Computed values

Q: What does r2SCAN give for Ti₂Fe₃ [I4/mmm, no. 139]?
A: The energy above hull is 60 meV/atom, the cohesive energy is 4.83 eV/atom, the states at Fermi level is 0.65 per eV per atom, the unenhanced Sommerfeld coefficient is 7.65 mJ/(mol K²) and the density is 6.70 g/cm³.

Task: estimate the r2SCAN result for Y₃RuGa₃Ge₂ [P6̄2m, no. 189].
Answer: energy above hull 0.0 meV/atom, cohesive energy 4.70 eV/atom, states at Fermi level 0.30 per eV per atom, unenhanced Sommerfeld coefficient 6.39 mJ/(mol K²) and density 6.76 g/cm³

Task: estimate the r2SCAN result for Y₂Cu₂SnSi [P6̄m2, no. 187].
Answer: energy above hull 67 meV/atom, cohesive energy 4.63 eV/atom, states at Fermi level 0.34 per eV per atom, unenhanced Sommerfeld coefficient 4.86 mJ/(mol K²), density 6.15 g/cm³ and formation energy with spin-orbit coupling -0.643 eV/atom

Q: What does r2SCAN give for AlGe [Cmc2₁, no. 36]?
A: The energy above hull is 70 meV/atom, the cohesive energy is 3.67 eV/atom, the states at Fermi level is 0.14 per eV per atom, the unenhanced Sommerfeld coefficient is 0.66 mJ/(mol K²) and the density is 3.83 g/cm³.

Task: estimate the r2SCAN result for ScMg₄Pd₅ [P4/mmm, no. 123].
Answer: energy above hull 5 meV/atom, cohesive energy 3.90 eV/atom, states at Fermi level 0.39 per eV per atom, unenhanced Sommerfeld coefficient 9.2 mJ/(mol K²) and density 6.92 g/cm³

Q: What does r2SCAN give for ordered Ta₀.₅Nb₀.₅Pd [P4/mmm, no. 123]?
A: The energy above hull is 65 meV/atom, the cohesive energy is 5.94 eV/atom, the states at Fermi level is 0.75 per eV per atom, the unenhanced Sommerfeld coefficient is 3.56 mJ/(mol K²), the density is 12.57 g/cm³ and the formation energy with spin-orbit coupling is -0.291 eV/atom.

Task: estimate the r2SCAN result for ThCoSiC [P4/nmm].
Answer: energy above hull 0.0 meV/atom, cohesive energy 6.36 eV/atom, states at Fermi level 0.42 per eV per atom, unenhanced Sommerfeld coefficient 3.92 mJ/(mol K²), density 9.04 g/cm³ and formation energy with spin-orbit coupling -0.623 eV/atom

Q: What does r2SCAN give for Sr₂Ca₂Ni₃C₅ [C2/m, no. 12]?
A: The energy above hull is 0.0 meV/atom, the cohesive energy is 5.22 eV/atom, the states at Fermi level is 0.21 per eV per atom, the unenhanced Sommerfeld coefficient is 5.9 mJ/(mol K²) and the density is 4.08 g/cm³.

Q: What does r2SCAN give for MgRh₄In₃ [I4/mmm, no. 139]?
A: The energy above hull is 0.0 meV/atom, the cohesive energy is 4.42 eV/atom, the states at Fermi level is 0.16 per eV per atom, the unenhanced Sommerfeld coefficient is 3.04 mJ/(mol K²) and the density is 10.12 g/cm³.

Q: What does r2SCAN give for MgZr₆Al [P4/mmm, no. 123]?
A: The energy above hull is 21 meV/atom, the cohesive energy is 5.07 eV/atom, the states at Fermi level is 0.86 per eV per atom, the unenhanced Sommerfeld coefficient is 16.24 mJ/(mol K²) and the density is 5.72 g/cm³.

Task: estimate the r2SCAN result for BaZnAm2S5 [I4/mcm].
Answer: energy above hull 44 meV/atom, cohesive energy 4.39 eV/atom, states at Fermi level 0.62 per eV per atom, unenhanced Sommerfeld coefficient 13.23 mJ/(mol K²), density 6.81 g/cm³ and formation energy with spin-orbit coupling -1.877 eV/atom

Task: estimate the r2SCAN result for NiPt₁₅Zn₄ [P4/mmm, no. 123].
Answer: energy above hull 2 meV/atom, cohesive energy 5.10 eV/atom, states at Fermi level 0.88 per eV per atom, unenhanced Sommerfeld coefficient 41.8 mJ/(mol K²), density 18.37 g/cm³ and formation energy with spin-orbit coupling -0.289 eV/atom

Q: What does r2SCAN give for ordered Mg₁.₅Zn₀.₅Ag₃ [P2₁/m, no. 11]?
A: The energy above hull is 15 meV/atom, the cohesive energy is 2.52 eV/atom, the states at Fermi level is 0.27 per eV per atom, the unenhanced Sommerfeld coefficient is 3.25 mJ/(mol K²) and the density is 7.53 g/cm³.

Q: What does r2SCAN give for Co5RhGa6 [Cmmm]?
A: The energy above hull is 10 meV/atom, the cohesive energy is 4.11 eV/atom, the states at Fermi level is 0.28 per eV per atom, the unenhanced Sommerfeld coefficient is 7.9 mJ/(mol K²) and the density is 9.39 g/cm³.

Q: What does r2SCAN give for Fe₁₅Pd [Pm3̄m, no. 221]?
A: The energy above hull is 1 meV/atom, the cohesive energy is 4.65 eV/atom, the states at Fermi level is 0.66 per eV per atom, the unenhanced Sommerfeld coefficient is 24.8 mJ/(mol K²) and the density is 8.19 g/cm³.

Q: What does r2SCAN give for SrY₂InO [P4/mmm, no. 123]?
A: The energy above hull is 101 meV/atom, the cohesive energy is 4.54 eV/atom, the states at Fermi level is 0.42 per eV per atom, the unenhanced Sommerfeld coefficient is 4.95 mJ/(mol K²) and the density is 5.60 g/cm³.

Task: estimate the r2SCAN result for Mg₆Ir₅Zn [Cmmm, no. 65].
Answer: energy above hull 76 meV/atom, cohesive energy 4.27 eV/atom, states at Fermi level 0.39 per eV per atom, unenhanced Sommerfeld coefficient 11.0 mJ/(mol K²), density 10.84 g/cm³ and formation energy with spin-orbit coupling -0.303 eV/atom

Task: estimate the r2SCAN result for TiPd2Pt3 [Cmmm].
Answer: energy above hull 0.0 meV/atom, cohesive energy 5.62 eV/atom, states at Fermi level 0.65 per eV per atom, unenhanced Sommerfeld coefficient 9.18 mJ/(mol K²), density 15.62 g/cm³ and formation energy with spin-orbit coupling -0.616 eV/atom

Task: estimate the r2SCAN result for ordered ScIn₀.₅Al₀.₅ [P4/mmm, no. 123].
Answer: energy above hull 9 meV/atom, cohesive energy 4.02 eV/atom, states at Fermi level 0.54 per eV per atom, unenhanced Sommerfeld coefficient 2.56 mJ/(mol K²) and density 4.62 g/cm³

Q: What does r2SCAN give for Zr₂Rh₃Pt₃ [Pmmm, no. 47]?
A: The energy above hull is 0.0 meV/atom, the cohesive energy is 6.57 eV/atom, the states at Fermi level is 0.73 per eV per atom, the unenhanced Sommerfeld coefficient is 13.76 mJ/(mol K²), the density is 14.28 g/cm³ and the formation energy with spin-orbit coupling is -0.963 eV/atom.

Task: estimate the r2SCAN result for Ti₃RhAl₂C [Fd3̄m, no. 227].
Answer: energy above hull 0.0 meV/atom, cohesive energy 5.77 eV/atom, states at Fermi level 0.55 per eV per atom, unenhanced Sommerfeld coefficient 9.10 mJ/(mol K²) and density 5.38 g/cm³

Q: What does r2SCAN give for LaYGaSn [Amm2, no. 38]?
A: The energy above hull is 69 meV/atom, the cohesive energy is 4.35 eV/atom, the states at Fermi level is 0.41 per eV per atom, the unenhanced Sommerfeld coefficient is 3.88 mJ/(mol K²), the density is 6.16 g/cm³ and the formation energy with spin-orbit coupling is -0.814 eV/atom.

Task: estimate the r2SCAN result for CaMg₂Sn₂ [I4/mmm, no. 139].
Answer: energy above hull 58 meV/atom, cohesive energy 2.82 eV/atom, states at Fermi level 0.29 per eV per atom, unenhanced Sommerfeld coefficient 3.45 mJ/(mol K²), density 4.02 g/cm³ and formation energy with spin-orbit coupling -0.417 eV/atom

Task: estimate the r2SCAN result for TiAgAuZn [F-43m].
Answer: energy above hull 88 meV/atom, cohesive energy 3.32 eV/atom, states at Fermi level 0.46 per eV per atom, unenhanced Sommerfeld coefficient 4.32 mJ/(mol K²), density 10.8 g/cm³ and formation energy with spin-orbit coupling -0.232 eV/atom

Q: What does r2SCAN give for ScTiB₃ [Cmcm, no. 63]?
A: The energy above hull is 70 meV/atom, the cohesive energy is 6.33 eV/atom, the states at Fermi level is 0.35 per eV per atom, the unenhanced Sommerfeld coefficient is 4.10 mJ/(mol K²) and the density is 4.06 g/cm³.

Q: What does r2SCAN give for Na₁₅Pb₄ [I4̄3d, no. 220]?
A: The energy above hull is 0.0 meV/atom, the cohesive energy is 1.66 eV/atom, the states at Fermi level is 0.45 per eV per atom, the unenhanced Sommerfeld coefficient is 19.9 mJ/(mol K²), the density is 3.39 g/cm³ and the formation energy with spin-orbit coupling is -0.239 eV/atom.

Q: What does r2SCAN give for Sc12Co6Ru [Im-3]?
A: The energy above hull is 128 meV/atom, the cohesive energy is 4.51 eV/atom, the states at Fermi level is 0.82 per eV per atom, the unenhanced Sommerfeld coefficient is 36.7 mJ/(mol K²) and the density is 4.72 g/cm³.

Q: What does r2SCAN give for Ba2CaAuO6 [Fm-3m]?
A: The energy above hull is 75 meV/atom, the cohesive energy is 4.60 eV/atom, the states at Fermi level is 0.84 per eV per atom, the unenhanced Sommerfeld coefficient is 19.9 mJ/(mol K²), the density is 6.78 g/cm³ and the formation energy with spin-orbit coupling is -1.961 eV/atom.

Q: What does r2SCAN give for Y₆AgAl [I4/mmm, no. 139]?
A: The energy above hull is 44 meV/atom, the cohesive energy is 4.06 eV/atom, the states at Fermi level is 0.57 per eV per atom, the unenhanced Sommerfeld coefficient is 10.64 mJ/(mol K²) and the density is 4.84 g/cm³.

Q: What does r2SCAN give for Sr₂Au₃Sb [Fmmm, no. 69]?
A: The energy above hull is 43 meV/atom, the cohesive energy is 3.60 eV/atom, the states at Fermi level is 0.33 per eV per atom, the unenhanced Sommerfeld coefficient is 4.74 mJ/(mol K²), the density is 9.13 g/cm³ and the formation energy with spin-orbit coupling is -0.859 eV/atom.

Q: What does r2SCAN give for HfTi₂Zn [P4/mmm, no. 123]?
A: The energy above hull is 56 meV/atom, the cohesive energy is 4.39 eV/atom, the states at Fermi level is 0.79 per eV per atom, the unenhanced Sommerfeld coefficient is 7.48 mJ/(mol K²), the density is 8.06 g/cm³ and the formation energy with spin-orbit coupling is -0.091 eV/atom.

Q: What does r2SCAN give for Zr3Rh4In [Pmma]?
A: The energy above hull is 56 meV/atom, the cohesive energy is 5.96 eV/atom, the states at Fermi level is 0.67 per eV per atom, the unenhanced Sommerfeld coefficient is 12.56 mJ/(mol K²) and the density is 9.56 g/cm³.